crystal & space group & theory & result \\
\hline
In2Al2Te5S & #8 & rVV10 & cell volume 645.5 Å³; number of formula units Z 2 \\
In3YSb2Te6 & #8 & MACE-MPA-0 (machine-learned potential) & unit cell volume 833.7 Å³; number of formula units Z 2 \\